According to HSE12s, ZrRhPt in P6_3/mmc has a unit-cell volume of 97.68 Å³ and a number of formula units Z of 2.
At the HISS+SOC level, TaGe in Fdd2 shows a unit-cell volume (16 atoms) of 280.8 Å³.
At the r²SCAN level, YV5Co3 in P3m1 shows a unit-cell volume of 266.8 Å³ and a number of atoms in the cell of 18.
According to HSE06, La3BiIn4O12 in Pm has a unit-cell volume (20 atoms) of 279.1 Å³.
At the PBEsol level, Ba2NiPdO6 in R3 shows a unit-cell volume (hexagonal axes, 30 atoms) of 435.5 Å³.
According to r²SCAN, K2P4O11 in C2 has a unit-cell volume (34 atoms) of 518.2 Å³ and a volume per atom of 15.24 Å³.
According to MACE-MPA-0 (machine-learned potential), Ga3Al2N2P3 in I-4m2 has a unit-cell volume (Z = 2) of 326.0 Å³.
According to HSE06, RbNaPdH2 in P4/nmm has a unit-cell volume of 196.2 Å³, a number of atoms in the cell of 10 and a volume per atom of 19.62 Å³.
According to PBEsol, Ag4PbP10 in R3m has a unit-cell volume (hexagonal axes, Z = 3) of 921.1 Å³.
According to r2SCAN+rVV10, Rb2SrSnTe4 in I-42m has a unit-cell volume (16 atoms) of 611.0 Å³ and a volume per atom of 38.19 Å³.
At the PET-OMAD-S (machine-learned potential) level, TiV2WN4 in P3m1 shows a unit-cell volume of 72.75 Å³ and a number of atoms in the cell of 8.
According to PBE, ZrWC2 in Pmm2 has a unit-cell volume (Z = 1) of 47.77 Å³.
According to r²SCAN, Cs4Al2O4(O2) in P2/m has a unit-cell volume (Z = 2) of 510.5 Å³.
At the r2SCAN+D4 level, GeSe (germanium selenide) in Cmcm shows a unit-cell volume of 212.4 Å³ and a number of atoms in the cell of 8.
At the r²SCAN level, LaFe6Pt2TlSb24 in R-3 shows a unit-cell volume (hexagonal axes) of 2347 Å³, a number of formula units Z of 3 and a volume per atom of 23.01 Å³.
According to r²SCAN, LaPbSbO6 in P312 has a unit-cell volume of 134.2 Å³, a number of atoms in the cell of 9 and a volume per atom of 14.92 Å³.
At the r2SCANh level, KLi3TiS4 in P-43m shows a unit-cell volume of 228.2 Å³ and a number of atoms in the cell of 9.
According to r2SCAN+U+rVV10, MnNbP2O6 in P1 has a unit-cell volume (Z = 2) of 256.0 Å³.
At the PET-OMat-S (machine-learned potential) level, ordered Sn0.5Ge0.5C in P6_3mc shows a unit-cell volume of 114.7 Å³ and a number of atoms in the cell of 8.
At the r2SCAN+U level, Cu2MnV3(PO4)6 in P1 shows a unit-cell volume (36 atoms) of 429.5 Å³.
According to LDA, Sc2HfCdC in P4/mmm has a unit-cell volume of 87.69 Å³ and a number of formula units Z of 1.
According to PBE+D3, LiAg2Al in Fm-3m has a unit-cell volume (16 atoms) of 242.8 Å³.
At the HISS level, Ca2Rh in I4/mmm shows a unit-cell volume of 164.7 Å³ and a number of atoms in the cell of 6.
At the MACE-MPA-0 (machine-learned potential) level, Ba3ZrSn2O9 in P-3m1 shows a unit-cell volume of 223.5 Å³ and a number of formula units Z of 1.
According to PBEsol, Hf2ZrTl6Ga3 in Fmmm has a unit-cell volume (Z = 4) of 1016 Å³.
According to r2SCAN+rVV10, BaCu2SnTe4 in Ama2 has a unit-cell volume (Z = 4) of 1009 Å³.
According to PET-OMAD-S (machine-learned potential), β-LiAsSe2 has a unit-cell volume of 334.5 Å³, a number of formula units Z of 4 and a volume per atom of 20.91 Å³.
At the r2SCAN+U+rVV10 level, V(OH)3 in Cc shows a unit-cell volume of 206.9 Å³ and a number of atoms in the cell of 28.
At the SCAN+rVV10 level, B1 aluminum nitride shows a unit-cell volume of 65.18 Å³ and a number of formula units Z of 4.
At the r²SCAN level, Ba9Ni in R3m shows a unit-cell volume (hexagonal axes) of 3568 Å³, a number of formula units Z of 6 and a volume per atom of 59.46 Å³.
According to rev-vdW-DF2, 2H-WS2 in P63/mmc has a unit-cell volume of 108.0 Å³, a number of atoms in the cell of 6 and a volume per atom of 17.99 Å³.
At the r2SCAN+rVV10 level, LuCuO2 in R-3m shows a unit-cell volume (hexagonal axes) of 171.9 Å³ and a number of atoms in the cell of 12.